DFT results

PBEsol run on cubic Mn (space group P4132) finished: unit cell volume = 211.8 Å³, number of atoms in the cell = 20
PBEsol run on Ag2In3Bi (space group Fmm2) finished: volume of the conventional unit cell (Z = 4) = 550.7 Å³
EAM (force field) run on orthorhombic Fe4Co5Pt (space group Cmmm) finished: unit cell volume = 231.1 Å³, number of formula units Z = 2, volume per atom = 11.55 Å³
rVV10 run on hexagonal Fe3SnS2 (space group P63/mmc) finished: cell volume = 213.6 Å³, number of atoms in the cell = 12
HSE06 run on orthorhombic In2Te (space group Cmcm) finished: volume of the unit cell (Z = 4) = 372.5 Å³
SG4 run on orthorhombic AgYAl4 (space group Immm) finished: unit cell volume = 226.6 Å³, number of formula units Z = 2, volume per atom = 18.89 Å³
LDA run on SnZn4Se5 (space group I-4) finished: cell volume (20 atoms) = 482.5 Å³
SevenNet-l3i5 (machine-learned potential) run on ZrTa2Si9C12 (space group P31m) finished: unit cell volume (24 atoms) = 277.9 Å³, volume per atom = 11.58 Å³